r²SCAN+rVV10 gives Tl$_2$PtSe$_2$ [Pbam] a volume of the conventional unit cell (Z = 2) of 258.1 Å³.
HSE gives Fe$_2$RuCd$_3$ [P4/mmm] a cell volume of 101.8 Å³ and a number of atoms in the cell of 6.
r²SCAN gives Ag$_2$CuInF$_6$ [P2$_1$/c] a volume of the conventional unit cell of 275.2 Å³, a number of atoms in the cell of 20 and a volume per atom of 13.76 Å³.
SevenNet-l3i5 (machine-learned potential) predicts that Cu$_2$AgAl$_3$S$_6$ [C2] has a conventional cell volume (Z = 2) of 471.4 Å³ and a volume per atom of 19.64 Å³.
GGA-PBE gives Pt$_3$NiAl$_4$ [R3] a cell volume V (hexagonal axes, 24 atoms) of 343.3 Å³.
PET-OMat-S (machine-learned potential) predicts that β-LiGaO$_2$ has a volume of the unit cell (Z = 4) of 178.6 Å³ and a volume per atom of 11.16 Å³.
r²SCAN+rVV10 gives Bi2ZnTiO6 [Cm] a cell volume V of 270.8 Å³, a number of formula units Z of 2 and a volume per atom of 13.54 Å³.
SevenNet-l3i5 (machine-learned potential) gives TiO$_2$ [P6$_4$22] a unit-cell volume of 181.9 Å³ and a number of atoms in the cell of 9.